r2SCAN+U+rVV10 shifted to the HSE06 gap predicts that triclinic Co1 H10 O16 P4 (P-1) has a principal index of refraction at λ = 589 nm with vibration direction 34° from c of 1.55, a refractive index n at 23° from [010] (λ = 589 nm) of 1.59 and a principal refractive index at 589 nm (30° from a) of 1.60. r2SCAN+rVV10 shifted to the HSE06 gap gives triclinic C15H18N2O (P-1) a principal refractive index at 589 nm (46° from a) of 1.59, an index of refraction at 589 nm for light polarized almost perpendicular to the ac-plane of 1.85 and a principal index of refraction at λ = 589 nm with vibration direction 42° from c of 2.02. r2SCAN+U shifted to the HSE06 gap predicts that clinopyroxene NaGe2VO6 has a refractive index at 589 nm approximately along c* of 1.79, a refractive index along the b axis at 589 nm of 1.84 and a principal refractive index at 589 nm (3° from a) of 1.87. r2SCAN+rVV10 shifted to the HSE06 gap gives AsSeS (C2/m) a principal refractive index at 589 nm (6° from a) of 3.50, a refractive index at 589 nm approximately along c* of 6.00 and a refractive index along the b axis at 589 nm of 6.31. r2SCAN+rVV10 shifted to the HSE06 gap gives Cs2LaPuSe4 (P2/m) a refractive index at 589 nm approximately along c* of 2.21, a principal refractive index at 589 nm (3° from a) of 2.37 and a refractive index along the b axis at 589 nm of 2.41. r2SCAN+rVV10 shifted to the HSE06 gap predicts that triclinic Cl8 Li1 Np1 Sn2 (P-1) has a refractive index n at 49° from [010] (λ = 589 nm) of 1.92, a principal refractive index at 589 nm (35° from a) of 1.95 and a principal index of refraction at λ = 589 nm with vibration direction 31° from c of 2.00. r2SCAN+U+rVV10 shifted to the HSE06 gap gives monoclinic Br8 Cd1 Fe2 (C2/m) a refractive index along the b axis at 589 nm of 2.06, a principal index of refraction at λ = 589 nm with vibration direction 12° from c of 2.20 and a principal refractive index at 589 nm (16° from a) of 2.29. r2SCAN+U shifted to the HSE06 gap predicts that tetragonal Al1 F6 Na1 Ni1 (P42nm) has a refractive index perpendicular to the c axis at 589 nm of 1.42 and a refractive index n_c at 589 nm of 1.44. r2SCAN+rVV10 shifted to the HSE06 gap gives Tl3La2AcTe6 (C2/m) an index of refraction at 589 nm for light polarized perpendicular to the ab-plane of 3.15, a refractive index n_a at 589 nm of 3.17 and a refractive index along the b axis at 589 nm of 3.17. r2SCAN+rVV10 shifted to the HSE06 gap gives orthorhombic Cl3 Cs1 Mo1 O2 (Imma) a refractive index n_a at 589 nm of 1.97, a refractive index along the b axis at 589 nm of 1.94 and a refractive index n_c at 589 nm of 1.85. r2SCAN shifted to the HSE06 gap predicts that orthorhombic Hf2 O12 P2 W1 (Pbcn) has a refractive index n_a at 589 nm of 1.74, a refractive index along the b axis at 589 nm of 1.75 and a refractive index n_c at 589 nm of 1.75. r2SCAN shifted to the HSE06 gap predicts that monoclinic Ac1 Np1 O4 (C2/c) has a principal index of refraction at λ = 589 nm with vibration direction 54° from c of 1.97, a refractive index along the b axis at 589 nm of 2.17 and a principal refractive index at 589 nm (14° from a) of 2.27. r2SCAN+rVV10 shifted to the HSE06 gap gives W3MoTe4Se4 (P3m1) a refractive index perpendicular to the c axis at 589 nm of 4.70 and a refractive index n_c at 589 nm of 3.63. r2SCAN shifted to the HSE06 gap gives tetragonal Ag1 Bi2 Cu1 O2 Se2 (P-4m2) a refractive index perpendicular to the c axis at 589 nm of 3.97 and a refractive index n_c at 589 nm of 3.81. r2SCAN+rVV10 shifted to the HSE06 gap gives Na4Sc3CrTe8 (R-3m) a refractive index perpendicular to the c axis at 589 nm of 3.57 and a refractive index n_c at 589 nm of 3.02. r2SCAN+rVV10 shifted to the HSE06 gap predicts that triclinic C24H34N2O10 (P-1) has a principal refractive index at 589 nm (14° from a) of 1.57, a principal index of refraction at λ = 589 nm with vibration direction 47° from c of 1.74 and a refractive index n at 30° from [010] (λ = 589 nm) of 1.79. r2SCAN+U shifted to the HSE06 gap gives monoclinic F6 I2 Tl3 U1 (C2/m) a refractive index at 589 nm nearly normal to the bc plane of 1.90, a refractive index along the b axis at 589 nm of 1.98 and a principal index of refraction at λ = 589 nm with vibration direction 6° from c of 2.13. r2SCAN shifted to the HSE06 gap gives Li2C2 (Immm) a refractive index n_a at 589 nm of 1.72, a refractive index along the b axis at 589 nm of 2.10 and a refractive index n_c at 589 nm of 1.78. r2SCAN+rVV10 shifted to the HSE06 gap gives C16H16 (P21/c) a principal refractive index at 589 nm (43° from a) of 1.61, a principal index of refraction at λ = 589 nm with vibration direction 39° from c of 2.04 and a refractive index along the b axis at 589 nm of 2.10. r2SCAN+rVV10 shifted to the HSE06 gap predicts that monoclinic Cl6 Rb2 Sr1 (C2/m) has a principal refractive index at 589 nm (7° from a) of 1.59, a refractive index along the b axis at 589 nm of 1.60 and a refractive index at 589 nm approximately along c* of 2.05. r2SCAN+rVV10 shifted to the HSE06 gap gives triclinic C10H11N3O3 (P-1) a refractive index n at 36° from [010] (λ = 589 nm) of 1.52, a principal refractive index at 589 nm (47° from a) of 1.93 and a principal index of refraction at λ = 589 nm with vibration direction 18° from c of 2.18. r2SCAN shifted to the HSE06 gap+SOC predicts that PbHS (P21/c) has a n(589 nm) for E ⊥ bc of 2.60, a refractive index along the b axis at 589 nm of 4.06 and a refractive index n_c at 589 nm of 4.13. r2SCAN shifted to the HSE06 gap+SOC gives monoclinic Bi1 Mg3 Sb1 (P21/m) a refractive index along the b axis at 589 nm of 3.91, a principal refractive index at 589 nm (25° from a) of 4.04 and a principal index of refraction at λ = 589 nm with vibration direction 27° from c of 4.12. r2SCAN shifted to the HSE06 gap gives rhombohedral Ba1 Be2 Cl8 Mg1 (R-3) a refractive index perpendicular to the c axis at 589 nm of 1.78 and a refractive index n_c at 589 nm of 1.77. r2SCAN+U shifted to the HSE06 gap predicts that LuCrO3 (Pnma) has a refractive index n_a at 589 nm of 2.18, a refractive index along the b axis at 589 nm of 2.14 and a refractive index n_c at 589 nm of 2.16. r2SCAN+rVV10 shifted to the HSE06 gap gives tetragonal F1 Fr2 H1 (I41/amd) a refractive index perpendicular to the c axis at 589 nm of 1.78 and a refractive index n_c at 589 nm of 1.74. r2SCAN+rVV10 shifted to the HSE06 gap gives monoclinic I4 In1 Na1 Rb2 (P2/m) a refractive index at 589 nm nearly normal to the bc plane of 1.99, a refractive index along the b axis at 589 nm of 2.01 and a principal index of refraction at λ = 589 nm with vibration direction 9° from c of 2.03. r2SCAN shifted to the HSE06 gap gives Ba2ReF8 (C2/m) a refractive index along the b axis at 589 nm of 1.50, a refractive index at 589 nm approximately along c* of 1.52 and a principal refractive index at 589 nm (3° from a) of 1.54. r2SCAN+rVV10 shifted to the HSE06 gap gives monoclinic K3 Pm2 Sm1 Te6 (C2/m) an index of refraction at 589 nm for light polarized perpendicular to the ab-plane of 2.61, a refractive index along the b axis at 589 nm of 2.96 and a refractive index n_a at 589 nm of 2.96. r2SCAN+rVV10 shifted to the HSE06 gap predicts that tetragonal Cd2 Cl7 Cs2 Tl1 (I4/mmm) has a refractive index perpendicular to the c axis at 589 nm of 1.83 and a refractive index n_c at 589 nm of 1.84. r2SCAN+rVV10 shifted to the HSE06 gap predicts that monoclinic Br5 Y2 (P21/m) has a principal refractive index at 589 nm (31° from a) of 1.96, a refractive index along the b axis at 589 nm of 2.22 and a principal index of refraction at λ = 589 nm with vibration direction 32° from c of 2.36. r2SCAN+U+rVV10 shifted to the HSE06 gap predicts that monoclinic Cl6 H1 Tl2 V1 (P21/c) has a principal refractive index at 589 nm (32° from a) of 1.90, a refractive index along the b axis at 589 nm of 2.04 and a principal index of refraction at λ = 589 nm with vibration direction 55° from c of 2.17.